Q: What does SCAN+rVV10 give for tetragonal ZnRhMg (space group I4mm)?
A: The unit cell volume is 86.64 Å³ and the number of formula units Z is 2.

Task: estimate the r2SCAN result for cubic MoNb (space group Pm-3m).
Answer: unit cell volume 33.36 Å³ and number of formula units Z 1

Task: estimate the PBEsol result for rhombohedral Hg5Be2Te7 (space group R3m).
Answer: unit cell volume (hexagonal axes, 42 atoms) 1298 Å³

Q: What does PBEsol give for orthorhombic SnGaAg4Cu2 (space group Amm2)?
A: The unit cell volume (16 atoms) is 254.8 Å³ and the volume per atom is 15.93 Å³.

Q: What does MACE-MPA-0 (machine-learned potential) give for sudburyite (PdSb)?
A: The unit cell volume (4 atoms) is 84.59 Å³ and the volume per atom is 21.15 Å³.

Task: estimate the r2SCAN result for trigonal Rb3LiSe2O6 (space group P-3m1).
Answer: unit cell volume 222.8 Å³ and number of atoms in the cell 12

Q: What does PBE give for bcc In?
A: The unit cell volume (2 atoms) is 55.56 Å³.

Q: What does rev-vdW-DF2 give for monoclinic Mo3TaSe6Te2 (space group Cm)?
A: The unit cell volume (Z = 2) is 530.8 Å³.

Q: What does PET-OMAD-S+D3(BJ) (machine-learned potential) give for trigonal MoSeS (space group P-3m1)?
A: The unit cell volume is 209.1 Å³ and the number of formula units Z is 4.

Q: What does MACE-MPA-0 (machine-learned potential) give for orthorhombic Al3Ti2 (space group Fmmm)?
A: The unit cell volume is 319.2 Å³, the number of formula units Z is 4 and the volume per atom is 15.96 Å³.

Task: estimate the PBEsol result for rhombohedral ZnMgSeTe (space group R3m).
Answer: unit cell volume (hexagonal axes) 328.3 Å³ and number of formula units Z 3

Q: What does r2SCAN+U give for monoclinic CoS2O7 (space group C2)?
A: The unit cell volume is 264.6 Å³, the number of formula units Z is 2 and the volume per atom is 13.23 Å³.

Q: What does PBEsol give for hexagonal Al (space group P6/mmm)?
A: The unit cell volume (3 atoms) is 50.47 Å³.

Task: estimate the MACE-MPA-0 (machine-learned potential) result for rhombohedral Sn2CdZnO6 (space group R3).
Answer: unit cell volume (hexagonal axes, 30 atoms) 369.3 Å³ and volume per atom 12.31 Å³

Task: estimate the r2SCAN result for tetragonal GaCo4Mn3 (space group I4/mmm).
Answer: unit cell volume 182.9 Å³ and number of atoms in the cell 16

Q: What does HSE06 give for triclinic Bi3Sb3F22 (space group P1)?
A: The unit cell volume is 497.6 Å³ and the number of formula units Z is 1.

Task: estimate the PBEsol result for tetragonal CuLaY2 (space group P4mm).
Answer: unit cell volume (4 atoms) 107.8 Å³

Q: What does PBEsol give for Pb4ZnS4Se (space group R3m)?
A: The unit cell volume (hexagonal axes, 30 atoms) is 722.2 Å³.

Q: What does PET-OMat-S (machine-learned potential) give for monoclinic In3Y2BAs6 (space group Cm)?
A: The unit cell volume (Z = 2) is 643.3 Å³ and the volume per atom is 26.80 Å³.

Task: estimate the PBE result for tetragonal FeLi2Te2 (space group P-4m2) (remark: not the ground state).
Answer: unit cell volume 129.5 Å³, number of atoms in the cell 5 and volume per atom 25.89 Å³

Task: estimate the r2SCAN result for tetragonal Al4Cu2MoNb (space group P-4m2).
Answer: unit cell volume 116.7 Å³, number of formula units Z 1 and volume per atom 14.58 Å³

Q: What does r2SCAN give for tetragonal Ru4NiCo (space group P4/mmm)?
A: The unit cell volume (6 atoms) is 75.16 Å³.

Task: estimate the PET-OMAD-S (machine-learned potential) result for TaNbW2 (space group Fm-3m).
Answer: unit cell volume 264.5 Å³ and number of formula units Z 4

Task: estimate the PBEsol result for In2GaAs3 (space group P3m1).
Answer: unit cell volume (Z = 1) 158.4 Å³